DFT results

Task: estimate the mBEEF result for Ti2NbSi2 (space group P4/mbm).
Answer: cell volume 151.9 Å³ and number of formula units Z 2